Simulation summary

According to r²SCAN+rVV10, Mg5(CO3)4(OH)2·4H2O (P21/c) has an E_above_hull of 11 meV atom⁻¹, an E_coh of 4.91 eV atom⁻¹ and a volumetric mass density of 2.30 g cm⁻³. When it is measured, the density is 2.25 g/cm³ (hydromagnesite, specific gravity).
According to r²SCAN+rVV10, orthorhombic OsOBr₂ (No. 71) has an E_above_hull of 0.0 meV atom⁻¹, an E_coh of 4.20 eV atom⁻¹ and a volumetric mass density of 7.32 g cm⁻³.
According to r²SCAN+rVV10, monoclinic C₁₇H₁₆O (No. 4) has an E_above_hull of 230 meV atom⁻¹, an E_coh of 5.03 eV atom⁻¹ and a volumetric mass density of 1.35 g cm⁻³.
According to r²SCAN+U, triclinic RbFeSi₃O₈ (No. 2) has an E_above_hull of 0.0 meV atom⁻¹ and a volumetric mass density of 3.00 g cm⁻³.